{"compound": "KNa11Al4F24", "space_group": "R3", "method": "a learned potential, harmonic, on a structure that the potential relaxed and DFT didn't", "zero-point energy from a machine-learned potential [meV/atom]": 53.8, "vibrational entropy at 298 K from a machine-learning potential [J/(mol K)]": 944}